formula	symmetry	system	functional	result
PrScO3	Pnma	-	optB88-vdW	E_f -3.8 eV/atom
CaMnPd6	P4/mmm	-	r²SCAN	mean net atomic charge of Ca from Bader analysis 1.33 e; mean net atomic charge of Mn from Bader analysis 0.99 e; mean net atomic charge of Pd from Bader analysis -0.39 e
RbMgBO3	P213	-	r²SCAN	bulk modulus K 62 GPa
CaBi2TcO6	P21/c	-	r²SCAN	net spin moment 0.0 μ_B/atom
InZrS2	P-3m1	-	r²SCAN	Fermi-level density of states 0.42 per eV per atom
In2TeSe2	I41md	Co_In center	r2SCAN+rVV10 with HSE06 band edges	ZPL (e⁻ capture at q = 0) 1.47 eV; Franck-Condon shift d_FC for capture of an electron by a center of charge 0 0.17 eV; mean phonon energy E_ph for capture of an electron by the 0 charge state 24 meV; lower-bound Huang-Rhys factor for capture of an electron by the defect with charge 0 7.2; classical electron capture barrier for charge state 0 2.51 eV; peak photon energy emitted if electron capture by the 0 charge state is radiative 1.30 eV
HfPdAu	I4mm	-	GGA-PBEsol	E_f -0.8 eV/atom
Sr2Cu4AgAs3	P-4m2	-	r²SCAN	C_abs/V of a small sphere in water (400–700 nm) 15 μm²/μm³; C_abs/V of a small sphere in water (700–1350 nm) 7.2 μm²/μm³